Simulation summary

## BiFeSe (Pbca, #61)
r2SCAN results
square root of the per-axis mean-square displacement (MSD) of Bi at 0 K: 0.035 Å
square root of the per-axis mean-square displacement (MSD) of Fe at 0 K: 0.047 Å
square root of the per-axis mean-square displacement (MSD) of Se at 0 K: 0.043 Å

## K3OCl (Pnma)
r²SCAN+rVV10 results
K0: 25 GPa

## Ag₄Bi₃SnSr₂ (P4̄m2, #115)
r²SCAN+rVV10 results
shortest Ag–Bi bond length: 2.76 Å
shortest Ag–Sn bond length: 2.90 Å
shortest Sr–Bi bond length: 3.56 Å

## Ba₃Fe₂IrO₉ (P3̄m1, #164)
r²SCAN+U results
volume per atom: 13 A^3/atom

## C₂GaNb₃ (P6₃/mmc, #194)
r2SCAN results
elastic tensor component C11: 407 GPa
elastic tensor component C12: 112 GPa
elastic tensor component C13: 147 GPa
elastic tensor component C33: 346 GPa
elastic tensor component C44: 153 GPa

## As₄Na₄Sr₃ (Immm, #71)
r²SCAN + SOC results
magnitude of the valence-band spin splitting: 0.00 meV
spin-splitting coefficient αVB: 0.00 eV Å
conduction-electron spin splitting: 0.00 meV
conduction-band spin-splitting coefficient α: 0.00 eV Å

## CN₄V₂W₃ (P3m1, #156)
HSE06 results
remark: doubtful: it includes the strain energy of another functional's geometry
E_f: -0.6 eV per atom

## Cu(111) on Ga2O3(0001) (corundum structure)
r²SCAN+rVV10 with HSE06 band edges results
φBn: 1.94 eV
experiment: Cu on Ga2O3 (β): Schottky barrier for electrons 1.13 eV (n-type, doping 5-8E18 per cm3, e-beam evaporated contact, ideality factor 1.53, I-V)